Computed values

hybrid DFT (HSE06) predicts that F on O's site next to Ti on Hf's site in HfO2 [Pca21] has a net spin magnetic moment m_s at defect charge +2 of 1 μB, a net spin magnetic moment m_s at defect charge +1 of 0 μB, a net spin magnetic moment m_s at defect charge 0 of 1 μB and a net spin magnetic moment m_s at defect charge -1 of 2 μB.